DFT results

Compound & Theory & Critical temperature T_c (Coulomb pseudopotential μ* = 0.10) [K] & Critical temperature T_c (Coulomb pseudopotential μ* = 0.16) [K] \\
\hline
alpha-WP2 & PBEsol + SOC & 0.24 & 0.00 \\
rhombohedral P & DFT-r2SCAN & 1.8 & 0.39 \\